Simulation summary

| Formula | Space group | Functional | Energy above the ground-state hull [meV/atom] | Atomisation energy per atom [eV atom⁻¹] | Electronic density of states at the Fermi level N(E_F) [per eV per atom] | Unrenormalised electronic heat capacity coefficient [mJ/(mol K²)] | D_calc [g/cc] | Spin-orbit-corrected formation energy per atom [eV atom⁻¹] |
|---|---|---|---|---|---|---|---|---|
| Th2OsPt3Si4 (thorium osmium platinum silicide) | P-4m2 | r2SCAN meta-GGA | 0.0 | 6.69 | 0.30 | 7.0 | 12.73 | -1.112 |